Crystal & Symmetry & Method & Magnetic moment [μB per formula unit] \\
\hline
Sr3Co2MoO9 & P63/mmc & r²SCAN & 0.00 \\